We ran r2SCAN on InAuSn in I4/mmm and found that its volume of the conventional unit cell (Z = 4) is 279.5 Å³.
We ran r2SCAN on SrCl4 in P-1 and found that its volume of the conventional unit cell is 295.7 Å³ and its number of formula units Z is 2.
We ran r²SCAN0 on TlMg15ScSi7O32 in Cm and found that its volume of the conventional unit cell is 1077 Å³ and its number of atoms in the cell is 112.
We ran LDA on NiAs-type MgO in P63/mmc and found that its volume of the conventional unit cell (Z = 2) is 36.58 Å³.
We ran PBEsol on Pb5TaSb3O15 in P3m1, no. 156 and found that its volume of the conventional unit cell (24 atoms) is 322.4 Å³ and its volume per atom is 13.43 Å³.
When RuNiGe4 in R-3m is calculated with r2SCAN, the volume of the conventional unit cell (hexagonal axes) is 288.8 Å³ and the number of formula units Z is 3.
When CsKAgSbCl6 in P42/mmc, no. 131 is calculated with PBEsol, the volume of the conventional unit cell is 584.4 Å³ and the number of atoms in the cell is 20.
We ran Stillinger-Weber (force field) on the cadmium mercury sulfide CdHgS2 in R3m, no. 160 and found that its volume of the conventional unit cell (hexagonal axes, 24 atoms) is 599.6 Å³.
When CuBr2Cl5 in P2/c, no. 13 is calculated with r²SCAN+rVV10, the volume of the conventional unit cell (Z = 2) is 410.9 Å³ and the volume per atom is 25.68 Å³.
We ran PBEsol on Li2RaSiSe4 in I-42m, no. 121 and found that its volume of the conventional unit cell (16 atoms) is 406.3 Å³.
We ran MACE-MPA-0 (machine-learned potential) on the V-Ni compound V8Ni in I4/mmm, no. 139 and found that its volume of the conventional unit cell (18 atoms) is 235.4 Å³ and its volume per atom is 13.08 Å³.
We ran LDA on the hafnium zirconium nitride HfZrN2 in P4/mmm, no. 123 and found that its volume of the conventional unit cell is 45.48 Å³ and its number of atoms in the cell is 4.
We ran PBE on In3AlN2As2 in Cmm2, no. 35 and found that its volume of the conventional unit cell is 326.2 Å³, its number of formula units Z is 2 and its volume per atom is 20.39 Å³.
When vacancy-ordered double perovskite cesium chloroplatinate is calculated with HSEsol, the volume of the conventional unit cell (36 atoms) is 1078 Å³.
We ran HSE06 on Fe2Co3Sn in P-3m1 and found that its volume of the conventional unit cell is 77.53 Å³ and its number of atoms in the cell is 6.
When ZnGaAsS in Pmm2, no. 25 is calculated with r²SCAN+rVV10, the volume of the conventional unit cell is 251.3 Å³, the number of atoms in the cell is 12 and the volume per atom is 20.94 Å³.
We ran PBEsol on Mo2RhAl9 in P312 and found that its volume of the conventional unit cell (12 atoms) is 178.5 Å³ and its volume per atom is 14.87 Å³.
We ran PBEsol on Au3PS3 in R3c and found that its volume of the conventional unit cell (hexagonal axes) is 860.4 Å³ and its number of atoms in the cell is 42.
When NbMo2Ga in Fm-3m is calculated with r2SCAN, the volume of the conventional unit cell (16 atoms) is 253.3 Å³.
When the thorium tin oxide Th2SnO5 in P21/m, no. 11 is calculated with r2SCAN, the volume of the conventional unit cell is 1296 Å³ and the number of atoms in the cell is 80.
When BaSrTeBr2 in P2/m, no. 10 is calculated with HSE06+D3(BJ), the volume of the conventional unit cell is 373.4 Å³, the number of formula units Z is 2 and the volume per atom is 37.34 Å³.
When LaH2 in P-62m is calculated with r2SCAN, the volume of the conventional unit cell is 126.4 Å³ and the number of formula units Z is 3.
When the scandium gallium aluminum nitride ScGa3Al2N6 in Cm, no. 8 is calculated with PBE, the volume of the conventional unit cell is 284.1 Å³, the number of formula units Z is 2 and the volume per atom is 11.84 Å³.
We ran r2SCAN on the chromium molybdenum carbide CrMoC2 in P4/mmm, no. 123 and found that its volume of the conventional unit cell (4 atoms) is 39.11 Å³.
We ran PBE+D3(BJ) on 4H-tin disulfide and found that its volume of the conventional unit cell is 135.0 Å³ and its number of atoms in the cell is 6.
When HgCdSeTe in Pmm2, no. 25 is calculated with PBE, the volume of the conventional unit cell is 133.6 Å³, the number of formula units Z is 1 and the volume per atom is 33.39 Å³.
When the Tb-Mg-Ga compound TbMgGa3 in I-4m2, no. 119 is calculated with r2SCAN, the volume of the conventional unit cell (10 atoms) is 196.8 Å³.
When the tantalum tungsten telluride TaWTe in P4/nmm, no. 129 is calculated with optB86b-vdW, the volume of the conventional unit cell is 123.7 Å³, the number of formula units Z is 2 and the volume per atom is 20.61 Å³.
We ran MACE-MPA-0 (machine-learned potential) on scheelite-type YVO4 in I41/a and found that its volume of the conventional unit cell (24 atoms) is 297.2 Å³.
We ran PBEsol on PbMg3SSe3 in Pmm2 and found that its volume of the conventional unit cell (Z = 1) is 221.7 Å³.
We ran PBEsol on Cd5S4Te in I-4m2 and found that its volume of the conventional unit cell (20 atoms) is 528.2 Å³.
We ran r2SCAN on the La-Ag-Sn compound La2Ag2Sn in Immm, no. 71 and found that its volume of the conventional unit cell is 267.7 Å³, its number of formula units Z is 2 and its volume per atom is 26.77 Å³.